DFT results

Ga6Ti10C (space group P-31m), neutral vacancy on the Ga sublattice, Ga-rich | r²SCAN | unrelaxed formation energy E_f 3.25 eV | ΔM_tot 0.0 μ_B
Pt3Sc2Si2 (space group Pbam), neutral vacancy on the Pt sublattice, site 2a at 0 0 0, Pt-rich | r²SCAN | unrelaxed formation energy E_f 3.27 eV | ΔM_tot 0.0 μ_B
GaPd2La (space group Pnma), neutral vacancy on the Pd sublattice, Pd-rich | r²SCAN | unrelaxed formation energy E_f 1.82 eV | ΔM_tot 0.0 μ_B
Al3Mn2 (space group P4132), neutral vacancy on the Al sublattice, Al-rich | r²SCAN | unrelaxed formation energy E_f 1.48 eV | ΔM_tot 0.0 μ_B
La2SiO4Se (space group Pbcm), neutral vacancy on the Se sublattice, Se-rich | r²SCAN | unrelaxed formation energy E_f 4.68 eV | ΔM_tot 0.0 μ_B
L21 GaMnCo2, neutral vacancy on the Co sublattice, Co-rich | r²SCAN | unrelaxed formation energy E_f 1.10 eV | ΔM_tot 1.8 μ_B
rock-salt niobium carbide (space group Fm-3m), neutral vacancy on the C sublattice, C-rich | r²SCAN | unrelaxed formation energy E_f 0.73 eV | ΔM_tot 0.0 μ_B
Mn2Co3Al (space group Cmmm), neutral Co vacancy, site 2c at 0.5 0 0.5, Co-rich | r²SCAN | unrelaxed formation energy E_f 1.83 eV | ΔM_tot 3.3 μ_B
BiY3O7 (space group P-1), neutral vacancy on the O sublattice, site 2i at 0.3 0.07 0.51, O-rich | r²SCAN | unrelaxed formation energy E_f 3.64 eV | ΔM_tot 0.0 μ_B
AlVCo2 (space group Fm-3m), neutral vacancy on the Al sublattice, Al-rich | r²SCAN | unrelaxed formation energy E_f 4.34 eV | ΔM_tot -3 μ_B
CaSn2O5 (space group P-1), neutral O vacancy, site 2i at 0.3 0.37 0.65, O-rich | r²SCAN | unrelaxed formation energy E_f 4.30 eV | ΔM_tot 0.0 μ_B
AgBaP3O9 (space group P212121), neutral vacancy on the O sublattice, site 4a at 0.16 0.06 0.18, O-rich | r²SCAN | unrelaxed formation energy E_f 4.48 eV | ΔM_tot 0.0 μ_B
CuP10 (space group P-1), neutral vacancy on the Cu sublattice, site 2i at 0.23 0.82 0.75, Cu-rich | r2SCAN+rVV10 | unrelaxed formation energy E_f 1.67 eV
Pt2EuSi2 (space group P4/nmm), neutral vacancy on the Eu sublattice, Eu-rich | r²SCAN | unrelaxed formation energy E_f 4.19 eV | ΔM_tot 7 μ_B
monoclinic aluminum niobate, neutral vacancy on the O sublattice, site 4i at 0.36 0 0.3, O-rich | r²SCAN | unrelaxed formation energy E_f 6.17 eV | ΔM_tot 0.0 μ_B
wurtzite-stannite HgCu2SiSe4, neutral vacancy on the Hg sublattice, Hg-rich | r²SCAN | unrelaxed formation energy E_f 0.96 eV | ΔM_tot 0.0 μ_B
Ag5YBa2S6 (space group C2/m), neutral vacancy on the S sublattice, site 4i at 0.16 0 0.1, S-rich | r²SCAN | unrelaxed formation energy E_f 2.85 eV | ΔM_tot 0.0 μ_B
perovskite yttrium scandate, neutral vacancy on the Y sublattice, Y-rich | r²SCAN | unrelaxed formation energy E_f 15.40 eV | ΔM_tot 1 μ_B
Sr4Ba3O7 (space group Immm), neutral vacancy on the Ba sublattice, site 4i at 0 0 0.15, Ba-rich | r²SCAN | unrelaxed formation energy E_f 8.58 eV
Rh4FeCoS8 (space group F-43m), neutral vacancy on the Rh sublattice, Rh-rich | r²SCAN | unrelaxed formation energy E_f 2.91 eV
Zr6Rh7Al16 (space group Fm-3m), neutral Al vacancy, site 32f at 0.34 0.34 0.34, Al-rich | r²SCAN | unrelaxed formation energy E_f 2.73 eV
3R-molybdenum disulfide (space group R3m), neutral vacancy on the Mo sublattice, Mo-rich | r2SCAN+rVV10 | unrelaxed formation energy E_f 7.68 eV | ΔM_tot 0.0 μ_B
yttrium oxyhydroxide (YO(OH)) (space group P21/m), neutral vacancy on the Y sublattice, Y-rich | r²SCAN | unrelaxed formation energy E_f 16.03 eV | ΔM_tot 1 μ_B